Ac$_{3}$O$_{4}$Br (space group P4/mmm); DFT-PBEsol; unit cell volume (8 atoms) 170.6 Å³; volume per atom 21.33 Å³
NbVB$_{4}$ (space group Immm); DFT (r2SCAN); unit cell volume (Z = 2) 103.3 Å³; volume per atom 8.610 Å³